Formula & Symmetry & Theory & Formation energy [eV per atom] & measured \\
\hline
Mg$_{2}$Au$_{3}$In & P4/mmm, #123 & r²SCAN & -0.47 & - \\
C$_{5}$H$_{5}$AlBr$_{3}$N & P2$_{1}$/c, #14 & r2SCAN+rVV10 & -0.40 & - \\
Y$_{2}$Sc$_{2}$O & P4/mmm, #123 & PBEsol & -1.21 & - \\
Hf$_{4}$WN$_{4}$ & I4/m, #87 & MACE-MPA-0 (machine-learned potential) & -1.41 & - \\
CdPt3O6 & Cmmm & r²SCAN & -0.84 & - \\
In$_{8}$GaBi$_{2}$ & C2/m, #12 & r²SCAN & 0.05 & - \\
La2Cu4GaAl & P-3m1 & r²SCAN & -0.34 & - \\
Ba$_{3}$Ag$_{2}$Ge$_{3}$ & Cmcm, #63 & r²SCAN & -0.51 & - \\
Ta$_{3}$N & P-6m2, #187 & HSE06 & -0.47 & - \\
ZrTi$_{2}$ & Cmcm, #63 & r²SCAN & 0.05 & - \\
CsCuInCl$_{6}$ & C2, #5 & r2SCAN+U+rVV10 & -1.37 & - \\
W10O29 & P2/m & optB86b-vdW & -2.28 & formation enthalpy = -16200 kJ/mol for W20O58 (monoclinic) \\
RbGdCl$_{4}$ & P2/c, #13 & r2SCAN+rVV10 & -2.55 & - \\
TaW$_{2}$MoTcO$_{15}$ & P-1, #2 & r²SCAN & -2.19 & - \\
CaAmV$_{2}$O$_{8}$ & I-4m2, #119 & r²SCAN & -2.89 & - \\
FrGdCuS3 & Cmcm & r2SCAN+rVV10 & -1.47 & - \\